crystal; space group; theory; result
AlSiSe; No. 166; HSE06+SOC; "undoped conductivity over relaxation time (a, 900 K) 0.00015 ×10¹⁸ per Ω m s; undoped conductivity over relaxation time (c, 900 K) 0.00031 ×10¹⁸ per Ω m s"
Tb2MgGe2; P4/mbm; hybrid DFT (HSE06); "undoped conductivity over relaxation time (300 K) 160 ×10¹⁸ per Ω m s; undoped conductivity over relaxation time (600 K) 160 ×10¹⁸ per Ω m s; undoped conductivity over relaxation time (900 K) 160 ×10¹⁸ per Ω m s"